{"compound": "CmSiBO5", "space_group": "P31, trigonal", "method": "r2SCAN shifted to the HSE06 gap", "refractive index at 589 nm (across c)": 1.77, "refractive index at 589 nm (along c)": 1.79}
{"compound": "Cd2(BO3)F", "space_group": "Pnma, orthorhombic", "method": "r2SCAN shifted to the HSE06 gap", "refractive index at 589 nm (along a)": 1.80, "refractive index at 589 nm (along b)": 1.74, "refractive index at 589 nm (along c)": 1.79}
{"compound": "Li2ReCl6", "space_group": "Pnnm", "method": "r2SCAN shifted to the HSE06 gap", "refractive index at 589 nm (along a)": 1.96, "refractive index at 589 nm (along b)": 1.99, "refractive index at 589 nm (along c)": 1.96}
{"compound": "TlHoCoCl6", "space_group": "P312, trigonal", "method": "r2SCAN+U+rVV10 shifted to the HSE06 gap", "refractive index at 589 nm (across c)": 1.83, "refractive index at 589 nm (along c)": 1.84}
{"compound": "MgScO(BO3)", "space_group": "Pmc21, orthorhombic", "method": "r2SCAN shifted to the HSE06 gap", "refractive index at 589 nm (along a)": 1.76, "refractive index at 589 nm (along b)": 1.82, "refractive index at 589 nm (along c)": 1.78}
{"compound": "Ag2Cu(NO3)4", "space_group": "P-1, triclinic", "method": "r2SCAN shifted to the HSE06 gap", "refractive index at 589 nm (at 15° from b)": 1.78, "refractive index at 589 nm (at 21° from a)": 1.81, "refractive index at 589 nm (at 44° from c)": 1.85}
{"compound": "SrSmCuTe3", "space_group": "Cmcm, orthorhombic", "method": "r2SCAN+rVV10 shifted to the HSE06 gap", "refractive index at 589 nm (along a)": 3.32, "refractive index at 589 nm (along b)": 3.32, "refractive index at 589 nm (along c)": 3.40}
{"compound": "LiUO2(AsO4)·4H2O", "space_group": "P4/n, tetragonal", "method": "r2SCAN shifted to the HSE06 gap + SOC", "refractive index at 589 nm (across c)": 1.59, "refractive index at 589 nm (along c)": 1.68}
{"compound": "InCrSnF6", "space_group": "P3m1, trigonal", "method": "r2SCAN+U+rVV10 shifted to the HSE06 gap", "refractive index at 589 nm (across c)": 1.95, "refractive index at 589 nm (along c)": 1.91}
{"compound": "SrCaAg2Sb2", "space_group": "P-3m1", "method": "r2SCAN+rVV10 shifted to the HSE06 gap", "refractive index at 589 nm (across c)": 4.65, "refractive index at 589 nm (along c)": 4.76}
{"compound": "Li3NiAl2O6", "space_group": "P-1, triclinic", "method": "r2SCAN+U shifted to the HSE06 gap", "refractive index at 589 nm (at 45° from b)": 1.83, "refractive index at 589 nm (another way at 45° from b)": 2.02, "refractive index at 589 nm (at 29° from c)": 2.15}
{"compound": "RbAg2Be2F7", "space_group": "R32, rhombohedral", "method": "r2SCAN shifted to the HSE06 gap", "refractive index at 589 nm (across c)": 1.52, "refractive index at 589 nm (along c)": 1.50}